First-principles data

r²SCAN gives orthorhombic TiNiSi a particle elongation (Gibbs–Wulff construction) of 1, an ECS flatness of 1.052, a surface area fraction of the dominant form on the equilibrium crystal shape of 29 %, an area-weighted mean surface energy from the Wulff construction of 2.40 J/m^2, a formation energy of a 5 nm nanoparticle of -0.622 eV per atom and an ECS sphericity of 0.95.

r²SCAN gives rhombohedral C5 Ti8 in R$\bar{3}$m, #166 a particle elongation (Gibbs–Wulff construction) of 1, an ECS flatness of 1.08, a surface area fraction of the dominant form on the equilibrium crystal shape of 89 %, an area-weighted mean surface energy from the Wulff construction of 2.15 J/m^2, a formation energy of a 5 nm nanoparticle of -0.612 eV per atom and an ECS sphericity of 0.84.

r²SCAN predicts that cubic La$_{2}$O$_{3}$ in Ia$\bar{3}$, #206 has a particle elongation (Gibbs–Wulff construction) of 1, an ECS flatness of 1, an area-weighted mean surface energy from the Wulff construction of 0.75 J/m^2 and a formation energy of a 5 nm nanoparticle of -3.558 eV per atom.

r²SCAN gives Zr5Sn2C3 in R-3m a particle elongation (Gibbs–Wulff construction) of 1.18, an ECS flatness of 1, a surface area fraction of the dominant form on the equilibrium crystal shape of 40 %, an area-weighted mean surface energy from the Wulff construction of 1.829 J/m^2, a formation energy of a 5 nm nanoparticle of -0.671 eV per atom and an ECS sphericity of 0.92.

r²SCAN predicts that LiRu9 in P-3m1 has a particle elongation (Gibbs–Wulff construction) of 1, an ECS flatness of 3.51, a surface area fraction of the dominant form on the equilibrium crystal shape of 65 %, an area-weighted mean surface energy from the Wulff construction of 1.47 J/m^2, a formation energy of a 5 nm nanoparticle of 0.241 eV per atom and an ECS sphericity of 0.69.

r²SCAN gives orthorhombic O2 Si1 in Ibam, #72 (remark: with most of the surface rearranged) a particle elongation (Gibbs–Wulff construction) of 1.03, an ECS flatness of 1.26, a surface area fraction of the dominant form on the equilibrium crystal shape of 28 %, an area-weighted mean surface energy from the Wulff construction of 1.743 J/m^2, a formation energy of a 5 nm nanoparticle of -2.832 eV per atom and an ECS sphericity of 0.91. As measured, O2 Si1 (phase not stated) has a mean surface energy of 0.307 J/m² (silica).